Calculations on MgZr4Te8 (space group C2/m) with r²SCAN+rVV10 yield an elastic constant (C11) of 91.4 GPa, an elastic constant (C12) of 24.6 GPa, an elastic constant (C13) of 19.3 GPa, an elastic constant (C22) of 90.5 GPa, an elastic constant (C23) of 20.2 GPa and an elastic constant (C33) of 57.8 GPa.
With DFT (r2SCAN), we obtain for Pb2(PO4)I (space group P21/c) an elastic constant (C44) of 31.8 GPa, an elastic constant (C55) of 16.5 GPa, an elastic constant (C66) of 12.3 GPa, an elastic constant (C15) of 3.1 GPa, an elastic constant (C25) of 5.2 GPa and an elastic constant (C35) of -2.8 GPa.
With DFT (r2SCAN), we obtain for La4AgIn (space group P21/m) an elastic constant (C46) of 0.5 GPa.
Calculations on PdAg4Au (space group C2/m) with DFT (r2SCAN) yield an elastic constant (C44) of 50.7 GPa, an elastic constant (C55) of 30.4 GPa, an elastic constant (C66) of 50.7 GPa, an elastic constant (C15) of 16.1 GPa, an elastic constant (C25) of -1.2 GPa and an elastic constant (C35) of -17.4 GPa.
With DFT (r2SCAN), we obtain for MgGa2Ge2 (space group P-3m1) an elastic constant (C11) of 96.1 GPa, an elastic constant (C12) of 65.0 GPa, an elastic constant (C13) of 35.0 GPa, an elastic constant (C33) of 80.3 GPa, an elastic constant (C44) of 13.4 GPa and an elastic constant (C14) of -6.9 GPa.
Calculations on Zr2IrGa (space group P21/m) with DFT (r2SCAN) yield an elastic constant (C44) of 92.6 GPa, an elastic constant (C55) of 49.3 GPa, an elastic constant (C66) of 91.5 GPa, an elastic constant (C15) of 31.3 GPa, an elastic constant (C25) of -5.5 GPa and an elastic constant (C35) of 1.3 GPa.
With DFT (r2SCAN), we obtain for La3RhPt2In3 (space group P-62m) an elastic constant (C11) of 122 GPa, an elastic constant (C12) of 65.7 GPa, an elastic constant (C13) of 82.6 GPa, an elastic constant (C33) of 119 GPa and an elastic constant (C44) of 42.8 GPa.
Calculations on Ba3Zn4Ga2 (space group C2/m) with DFT (r2SCAN) yield an elastic constant (C11) of 46.3 GPa, an elastic constant (C12) of 28.7 GPa, an elastic constant (C13) of 29.4 GPa, an elastic constant (C22) of 53.1 GPa, an elastic constant (C23) of 25.0 GPa and an elastic constant (C33) of 48.9 GPa.